Computed values

Crystal, Space group, Functional, Result
Ir6 Tm1 W1, Fm-3m, r2SCAN meta-GGA, conventional cell volume (32 atoms) 481.6 Å³
C3 Ta2 Zr1, P2_1/m, PET-OMAD-S (machine-learned potential), conventional cell volume (Z = 2) 137.2 Å³; volume per atom 11.44 Å³